First-principles data

DD-RSH-CAM with spin-orbit coupling run on margarosanite (Ca2PbSi3O9) finished: calculated smallest vertical gap relative to the band gap Eg, both from DD-RSH-CAM = 0.00 eV